Task: estimate the MS2 result for KCsCl2 (space group R-3m).
Answer: unit cell volume (hexagonal axes) 438.8 Å³ and number of formula units Z 3

Q: What does GGA-PBEsol give for Pb5Si8C (space group R3m)?
A: The unit cell volume (hexagonal axes, 42 atoms) is 920.8 Å³.